[r²SCAN+D3(BJ)] trigonal NaLiH6PtO6 in P3: volume per atom = 8.0 Å³ per atom
[r²SCAN+D3(BJ)] trigonal BiSeBr in P3m1: volume per atom = 31.7 Å³ per atom
[EAM (force field)] tetragonal Cu5Pt3 in P4mm: volume per atom = 12.5 Å³ per atom
[r²SCAN] trigonal CuGeC in P3: volume per atom = 15.3 Å³ per atom
[MACE-MPA-0 (machine-learned potential)] tetragonal MgSr4O5 in I4/mmm: volume per atom = 16.4 Å³ per atom
[r²SCAN+U] monoclinic MoV2O6 in P21/c: volume per atom = 10.4 Å³ per atom
[r²SCAN] monoclinic Cd2MgSSe2 in Cm: volume per atom = 26.7 Å³ per atom
[PET-MAD-S 1.6 (machine-learned potential)] monoclinic ordered AlP0.6As0.4 in C2: volume per atom = 21.4 Å³ per atom
[r²SCAN+rVV10] GdZrO4 in C2/m: volume per atom = 12.6 Å³ per atom
[r²SCAN] monoclinic GaCu2Se2S in Cc: volume per atom = 20.2 Å³ per atom
[r²SCAN] YMg14Co in Pm: volume per atom = 22.4 Å³ per atom
[r²SCAN] tetragonal Sn2WTi5 in I4/mmm: volume per atom = 17.6 Å³ per atom
[r²SCAN] monoclinic Be2MgSe2S in Cc: volume per atom = 18.9 Å³ per atom
[r²SCAN] Na2Au2P2S6 in C2: volume per atom = 22.7 Å³ per atom
[r²SCAN] tetragonal Pd6MgY in P4/mmm: volume per atom = 16.2 Å³ per atom
[r²SCAN+rVV10] trigonal WSeS in P-3m1: volume per atom = 19.4 Å³ per atom